Simulation summary

[PBE+U] Ag2CrF8Li3 in R-3m: conventional cell volume (hexagonal axes) = 560.3 Å³, number of formula units Z = 3, volume per atom = 13.34 Å³
[r2SCAN-L] B3InN2P2 in Pm: conventional cell volume = 123.3 Å³, number of atoms in the cell = 8
[r2SCAN] ErSnZn in P6_3/mmc: conventional cell volume (6 atoms) = 133.1 Å³, volume per atom = 22.19 Å³
[PBEsol] PTa in Fm-3m: conventional cell volume (Z = 4) = 126.2 Å³